crystal  symmetry  functional  result
Al4P3As  P3m1  rSCAN  volume of the conventional unit cell 168.6 Å³; number of atoms in the cell 8
Co1 Cu2 O4 Sr1  P4/mmm  DFT-PBEsol  cell volume (8 atoms) 103.6 Å³
full-Heusler TiFe2Ge  Fm-3m  PET-OMat-S (machine-learned potential)  volume of the conventional unit cell 193.3 Å³; number of formula units Z 4
Cd2 Cu1 O8 P2  P-1  DFT-PBEsol  volume of the conventional unit cell (Z = 1) 164.3 Å³